At the PET-OMat-S (machine-learned potential) level, Au$_2$BiCs$_4$P (space group Amm2) shows a volume of the conventional unit cell of 669.8 Å³ and a number of atoms in the cell of 16.
At the PBEsol level, Ge2HfN4 (space group Cc) shows a volume of the conventional unit cell (28 atoms) of 327.4 Å³ and a volume per atom of 11.69 Å³.
At the PBEsol level, PdAu (space group Pm-3m) shows a volume of the conventional unit cell of 31.57 Å³, a number of atoms in the cell of 2 and a volume per atom of 15.79 Å³.
At the PBEsol level, O$_7$SSc$_4$Sr$_2$ (space group C2/m) shows a volume of the conventional unit cell of 374.9 Å³, a number of formula units Z of 2 and a volume per atom of 13.39 Å³.
According to r2SCAN, B$_2$BeHf (space group Pnma) has a volume of the conventional unit cell (16 atoms) of 159.2 Å³.
According to HSE06, MgHg3Te4 (space group P-43m) has a volume of the conventional unit cell of 279.5 Å³, a number of formula units Z of 1 and a volume per atom of 34.94 Å³.
At the EAM (force field) level, fcc copper shows a volume of the conventional unit cell (4 atoms) of 48.17 Å³ and a volume per atom of 12.04 Å³.
According to SevenNet-l3i5 (machine-learned potential), AgNiSiSr (space group R3m) has a volume of the conventional unit cell (hexagonal axes, 12 atoms) of 250.3 Å³.
At the SevenNet-0 (machine-learned potential) level, monoclinic barium bismuthate (space group C2/m) shows a volume of the conventional unit cell of 344.5 Å³ and a number of atoms in the cell of 20.
According to MS0, cobalt (space group R$\bar{3}$m) has a volume of the conventional unit cell (hexagonal axes) of 98.77 Å³ and a number of atoms in the cell of 9.
At the r2SCAN level, Ga$_4$V$_5$ (space group I4/mmm) shows a volume of the conventional unit cell of 251.7 Å³, a number of atoms in the cell of 18 and a volume per atom of 13.98 Å³.
According to rSCAN, Ag$_6$BiPS$_6$ (space group R3) has a volume of the conventional unit cell (hexagonal axes, 42 atoms) of 921.2 Å³.
According to PBEsol, Ge$_2$HfNi$_2$Ti (space group R3m) has a volume of the conventional unit cell (hexagonal axes, 18 atoms) of 277.4 Å³.
According to PBE, AsNbSi (space group P4/nmm) has a volume of the conventional unit cell (6 atoms) of 97.95 Å³ and a volume per atom of 16.32 Å³.
According to MACE-MPA-0 (machine-learned potential), CaMg$_2$Sb$_2$ (space group P$\bar{3}$m1) has a volume of the conventional unit cell (Z = 1) of 144.7 Å³.
At the PBEsol level, AsNb$_2$O$_{10}$Ta (space group P$\bar{4}$) shows a volume of the conventional unit cell of 184.7 Å³, a number of formula units Z of 1 and a volume per atom of 13.19 Å³.
According to SevenNet-0 (machine-learned potential), Ti4Fe (space group I4/m) has a volume of the conventional unit cell of 154.4 Å³ and a number of formula units Z of 2.
According to r2SCAN, UAsN (space group P4/nmm) has a volume of the conventional unit cell of 99.84 Å³, a number of atoms in the cell of 6 and a volume per atom of 16.64 Å³.
At the MACE-MPA-0 (machine-learned potential) level, yttrium tantalate (space group P2$_1$) shows a volume of the conventional unit cell of 147.6 Å³ and a number of formula units Z of 2.
At the r2SCAN level, Rb2AsGeH (space group P21/m) shows a volume of the conventional unit cell (10 atoms) of 285.1 Å³.
At the SevenNet-l3i5 (machine-learned potential) level, CrNb$_3$ (space group P4/mmm) shows a volume of the conventional unit cell (4 atoms) of 67.46 Å³ and a volume per atom of 16.86 Å³.
At the r2SCAN level, Al$_8$Fe$_7$ (space group Cmmm) shows a volume of the conventional unit cell of 393.3 Å³ and a number of atoms in the cell of 30.
At the rSCAN level, cubic SrHfO3 (space group Pm-3m) shows a volume of the conventional unit cell (Z = 1) of 68.95 Å³ and a volume per atom of 13.79 Å³.
At the PBEsol level, La3Pb7 (space group Cmmm) shows a volume of the conventional unit cell of 590.3 Å³, a number of formula units Z of 2 and a volume per atom of 29.51 Å³.